Computed values

1. anatase (TiO₂), aluminum-niobium pair (Al_Ti–Nb_Ti): r²SCAN pair binding energy (positive = bound) for Al_Ti⁰ + Nb_Ti⁺ -> (Al_Ti–Nb_Ti)⁺ 0.08 eV, pair binding energy (positive = bound) for Al_Ti⁻ + Nb_Ti⁺ -> (Al_Ti–Nb_Ti)⁰ 0.11 eV
2. C (Fd-3m), Ge on C's site next to interstitial H: HSE (remark: Ge_C–H_i(0) is lower with its parts further apart) pair binding energy (positive = bound) for Fermi level in the middle of the gap -0.37 eV, pair binding energy (positive = bound) for neutral defects -0.37 eV
3. diamond cubic Si, nitrogen-antimony pair (N_Si–Sb_Si): r²SCAN pair binding energy (positive = bound) for N_Si⁻ + Sb_Si⁺ -> (N_Si–Sb_Si)⁰ 1.42 eV
4. alpha-quartz SiO2 (P3221), C on O's site next to Zr on Si's site: PBE0 pair binding energy (positive = bound) for C_O⁰ + Zr_Si⁰ -> (C_O–Zr_Si)⁰ -0.53 eV
5. rutile SnO2 (P42/mnm), Zn on Sn's site next to Zn on Sn's site: HSE (remark: the host may rearrange around Zn_Sn–Zn_Sn(-2)) pair binding energy (positive = bound) for Zn_Sn⁻ + Zn_Sn⁻ -> (Zn_Sn–Zn_Sn)²⁻ 1.00 eV
6. beta-Ga₂O₃ (C2/m), iron-lithium pair (Fe_Ga–Liᵢ): HSE pair binding energy (positive = bound) for Fe_Ga⁺ + Liᵢ⁺ -> (Fe_Ga–Liᵢ)²⁺ -0.29 eV, pair binding energy (positive = bound) for Fe_Ga⁰ + Liᵢ⁺ -> (Fe_Ga–Liᵢ)⁺ 0.03 eV, pair binding energy (positive = bound) for Fe_Ga⁻ + Liᵢ⁺ -> (Fe_Ga–Liᵢ)⁰ 0.71 eV
7. alpha-Al2O3 (R-3c), Ge on Al's site next to Ge on Al's site: HSE (remark: some electrons of Ge_Al–Ge_Al(-4) may be the host's own; some electrons of Ge_Al(-3) may be the host's own) pair binding energy (positive = bound) for Ge_Al³⁻ + Ge_Al⁻ -> (Ge_Al–Ge_Al)⁴⁻ -0.48 eV
8. zinc-blende GaAs (F-43m), In on Ga's site next to a vacancy of Ga: r²SCAN (remark: In_Ga–v_Ga can rearrange into a lower defect; v_Ga can rearrange into a lower defect) pair binding energy (positive = bound) for In_Ga⁰ + V_Ga⁻ -> (In_Ga–V_Ga)⁻ 0.09 eV, pair binding energy (positive = bound) for In_Ga⁰ + V_Ga²⁻ -> (In_Ga–V_Ga)²⁻ 0.13 eV, pair binding energy (positive = bound) for In_Ga⁰ + V_Ga³⁻ -> (In_Ga–V_Ga)³⁻ 0.07 eV